Calculated properties

Hf2CN (P4/mmm) by PET-OMat-S (machine-learned potential) => unit cell volume 48.39 Å³, number of atoms in the cell 4, volume per atom 12.10 Å³
Cu4ScY (Immm) by DFT (r2SCAN) => unit cell volume 202.4 Å³, number of formula units Z 2
fcc barium by MACE-MPA-0 (machine-learned potential) => unit cell volume (4 atoms) 253.1 Å³
In2GaTe2Se (P3m1) by DFT (PBEsol) => unit cell volume (6 atoms) 157.0 Å³, volume per atom 26.17 Å³
BaInO3 (Pm-3m) by DFT (r2SCAN) => unit cell volume 75.33 Å³, number of atoms in the cell 5, volume per atom 15.07 Å³
MoHfN2 (C2/m) by SevenNet-l3i5 (machine-learned potential) => unit cell volume 178.5 Å³, number of formula units Z 4
Mo2Sn2S7Se (P3m1) by DFT (LDA) => unit cell volume (12 atoms) 229.1 Å³
strontium metaborate (Pbcn) by DFT (r2SCAN) => unit cell volume 344.1 Å³, number of atoms in the cell 28